When Ti₆PdIn (Pm-3, #200) is calculated with DFT-r2SCAN, the E_hull is 24 meV atom⁻¹, the cohesion energy is 4.57 eV/atom, the DOS at the Fermi level is 1.05 per eV per atom, the band-structure Sommerfeld coefficient γ_band is 19.84 mJ/(mol K²) and the D_calc is 6.21 g/cm3.
When MgNbRuRh (F-43m) is calculated with DFT-r2SCAN, the E_hull is 2 meV atom⁻¹, the cohesion energy is 5.46 eV/atom, the DOS at the Fermi level is 0.11 per eV per atom, the band-structure Sommerfeld coefficient γ_band is 1.00 mJ/(mol K²) and the D_calc is 8.81 g/cm3.
We ran DFT-r2SCAN on La3Rh4Si4 (I-43m) and found that its E_hull is 97 meV atom⁻¹, its cohesion energy is 5.74 eV/atom, its DOS at the Fermi level is 0.89 per eV per atom, its band-structure Sommerfeld coefficient γ_band is 23.2 mJ/(mol K²) and its D_calc is 7.24 g/cm3.
We ran r2SCAN+rVV10 on VTeS2 (P2/m) and found that its E_hull is 66 meV atom⁻¹, its cohesion energy is 4.13 eV/atom, its DOS at the Fermi level is 0.38 per eV per atom, its band-structure Sommerfeld coefficient γ_band is 3.60 mJ/(mol K²), its D_calc is 4.51 g/cm3 and its formation energy with SOC is -0.733 eV/atom.
We ran DFT-r2SCAN on FeInUS₃ (Cmcm, #63) and found that its E_hull is 93 meV atom⁻¹, its cohesion energy is 4.62 eV/atom, its DOS at the Fermi level is 0.43 per eV per atom, its band-structure Sommerfeld coefficient γ_band is 6.06 mJ/(mol K²), its D_calc is 5.82 g/cm3 and its formation energy with SOC is -1.054 eV/atom.
When V₄WAl (Cmmm, #65) is calculated with DFT-r2SCAN, the E_hull is 93 meV atom⁻¹, the cohesion energy is 5.16 eV/atom, the DOS at the Fermi level is 0.90 per eV per atom, the band-structure Sommerfeld coefficient γ_band is 12.72 mJ/(mol K²), the D_calc is 8.16 g/cm3 and the formation energy with SOC is -0.115 eV/atom.
We ran DFT-r2SCAN on Zr₄FeCu₃ (P4/mmm, #123) and found that its E_hull is 57 meV atom⁻¹, its cohesion energy is 5.00 eV/atom, its DOS at the Fermi level is 0.66 per eV per atom, its band-structure Sommerfeld coefficient γ_band is 12.40 mJ/(mol K²) and its D_calc is 7.39 g/cm3.
We ran DFT-r2SCAN on Cu4AuAl (C2/m) and found that its E_hull is 24 meV atom⁻¹, its cohesion energy is 3.90 eV/atom, its DOS at the Fermi level is 0.30 per eV per atom, its band-structure Sommerfeld coefficient γ_band is 4.20 mJ/(mol K²), its D_calc is 10.19 g/cm3 and its formation energy with SOC is -0.149 eV/atom.